{"formula": "AgNb2Se4", "sg": "P3m1", "xc": "r²SCAN+rVV10", "mean atoms-in-molecules (AIM) charge on Ag [e]": 0.33, "mean atoms-in-molecules (AIM) charge on Nb [e]": 1.45, "mean atoms-in-molecules (AIM) charge on Se [e]": -0.81}